Computed values

With GGA-PBEsol, we obtain for Zr2TiRh9 (P-3m1) a lowest q = 0 optical phonon frequency ν_opt (minus sign if imaginary) of 106.9 cm-1. With PET-OMat-S (machine-learned potential), we obtain for LiTaIrGa (F-43m) a lowest q = 0 optical phonon frequency ν_opt (minus sign if imaginary) of 167.2 cm-1, an orientation-averaged phonon thermal conductivity at room temperature of 20.19 W m⁻¹ K⁻¹ and an average κL at room temperature (isotopically pure) of 20.65 W m⁻¹ K⁻¹.